Computed values

According to r2SCAN, orthorhombic Ta2ZrC3 [Immm] has a conventional cell volume of 140.0 Å³ and a number of formula units Z of 2.

According to r2SCAN+rVV10, IrTeI [P-3m1] has a cell volume V (6 atoms) of 164.0 Å³.

According to r2SCAN, hexagonal Pt3Lu5 [P63/mcm] has a volume of the unit cell of 353.0 Å³ and a number of formula units Z of 2.

According to r2SCAN+rVV10, cubic InHgSr2 [Fm-3m] has a conventional cell volume (16 atoms) of 509.3 Å³ and a volume per atom of 31.83 Å³.

At the r2SCAN level, rhombohedral SnGaPdSr [R3m] shows a unit cell volume (hexagonal axes, Z = 3) of 298.1 Å³.

According to PET-OMAD-S (machine-learned potential), YBiO2Se [Cmcm] has a conventional cell volume of 350.0 Å³ and a number of atoms in the cell of 20.

At the r2SCAN level, rhombohedral Sc2B2N [R-3m] shows a cell volume V (hexagonal axes, Z = 6) of 317.4 Å³.

At the rev-vdW-DF2 level, orthorhombic ZnCd3RbPAs2 [Pmm2] shows a volume of the conventional unit cell (Z = 1) of 203.6 Å³.

At the PBE+D3(BJ) level, trigonal GaInSe2 [P3m1] shows a unit cell volume of 429.7 Å³ and a number of atoms in the cell of 16.

According to rMS-RPBEl, hexagonal LuCsO2 [P63/mmc] has a conventional cell volume of 145.9 Å³ and a number of formula units Z of 2.

At the MS1 level, rhombohedral Ga3AlMg2O8 [R-3m] shows a volume of the unit cell (hexagonal axes) of 430.0 Å³, a number of atoms in the cell of 42 and a volume per atom of 10.24 Å³.

According to SevenNet-0 (machine-learned potential), trigonal Sn2CuNi [P-3m1] has a volume of the conventional unit cell of 73.16 Å³, a number of atoms in the cell of 4 and a volume per atom of 18.29 Å³.